1. In$_2$SnTe$_3$ (P$\bar{3}$m1): r2SCAN+rVV10 unit cell volume 183.1 Å³, number of formula units Z 1
2. Cs$_3$AuC$_4$N$_4$ (R3c): r2SCAN+SOC unit cell volume (hexagonal axes) 1822 Å³, number of atoms in the cell 72, volume per atom 25.30 Å³
3. orthorhombic OsB2 (Pmmn): GGA-PBEsol unit cell volume 54.59 Å³, number of formula units Z 2
4. WRu$_2$Zn (P4/mmm): WC unit cell volume (Z = 1) 56.29 Å³
5. ordered CdS$_{0.5}$Se$_{0.5}$ (R3m): PET-OMat-S (machine-learned potential) unit cell volume (hexagonal axes) 671.8 Å³, number of atoms in the cell 24
6. Sr2AgCuS2F2 (P-4m2): r²SCAN unit cell volume (Z = 1) 143.0 Å³
7. In2GaN2Sb (Imm2): r²SCAN unit cell volume (Z = 2) 228.3 Å³
8. wurtzite BAs (P63mc): PET-MAD-S 1.6 (machine-learned potential) unit cell volume 54.90 Å³, number of formula units Z 2
9. CdZnSn$_2$O$_6$ (Ibca): r²SCAN unit cell volume 992.8 Å³, number of formula units Z 8
10. ScZrTaO$_6$ (P$\bar{3}$1c): SevenNet-0 (machine-learned potential) unit cell volume 224.4 Å³, number of atoms in the cell 18
11. ordered GaI$_{0.5}$Cl$_{3.5}$ (C2): rev-vdW-DF2 unit cell volume (20 atoms) 603.0 Å³, volume per atom 30.15 Å³
12. ordered Hf$_{0.5}$Ti$_{0.5}$O$_2$ (P$\bar{4}$m2): GGA-PBE unit cell volume (6 atoms) 64.16 Å³
13. HfTaSe$_3$Te (P3m1): r2SCAN+rVV10 unit cell volume (6 atoms) 149.4 Å³
14. La$_2$CoAg (P4/mmm): r²SCAN unit cell volume (Z = 1) 96.59 Å³, volume per atom 24.15 Å³
15. Ag$_2$HfSe$_3$ (Imm2): r²SCAN unit cell volume 330.2 Å³, number of formula units Z 2
16. La$_2$Ru$_2$Si$_2$C (C2/m): r²SCAN unit cell volume (Z = 2) 269.4 Å³
17. RbCaH2F (P4/mmm): r2SCAN+D3(BJ) unit cell volume (Z = 1) 88.09 Å³
18. Ca$_4$Cu$_3$Zn$_5$ (Pm): r²SCAN unit cell volume 236.2 Å³, number of formula units Z 1
19. Sr$_4$Pd$_4$Au$_4$As$_4$Bi$_3$Sb (I4mm): HSEsol unit cell volume 917.0 Å³, number of formula units Z 2
20. MgBi$_2$O$_6$ (C2/m): GGA-PBEsol unit cell volume (Z = 2) 248.1 Å³
21. LaCuRhGe$_2$ (I$\bar{4}$m2): WC unit cell volume 182.3 Å³, number of atoms in the cell 10
22. ordered Cd$_{0.5}$Zn$_{0.5}$O (R3m): PBE+D3(BJ) unit cell volume (hexagonal axes, 12 atoms) 169.3 Å³
23. PtAl$_5$ (I4/mcm): GGA-PBEsol unit cell volume (24 atoms) 401.4 Å³
24. NbPt$_3$ (P6$_3$/mmc): MACE-MPA-0 (machine-learned potential) unit cell volume 127.0 Å³, number of atoms in the cell 8
25. Ga$_3$PAs$_2$ (I$\bar{4}$m2): DFT-LDA unit cell volume (Z = 2) 256.1 Å³
26. LaLuO3 (P-6m2): r2SCAN+D3(BJ) unit cell volume (Z = 1) 99.23 Å³
27. Ti$_2$V$_2$C$_3$N (R$\bar{3}$m): r2SCAN+rVV10 unit cell volume (hexagonal axes) 222.9 Å³, number of formula units Z 3
28. OsIr$_3$Al$_4$ (R$\bar{3}$m): r²SCAN unit cell volume (hexagonal axes, Z = 3) 320.9 Å³
29. PbCdSe$_2$ (P6$_3$mc): r²SCAN unit cell volume 244.4 Å³, number of formula units Z 2
30. LiPt4In4 (R-3m): r²SCAN unit cell volume (hexagonal axes, Z = 3) 490.3 Å³, volume per atom 18.16 Å³
31. Cs$_4$PaNp$_3$S$_{12}$ (Im$\bar{3}$m): r2SCAN+rVV10 unit cell volume (Z = 2) 1142 Å³, volume per atom 28.56 Å³
32. C$_{24}$H$_{10}$F$_{24}$N$_{10}$Co$_2$ (P$\bar{1}$): r2SCAN+rVV10 unit cell volume (70 atoms) 791.4 Å³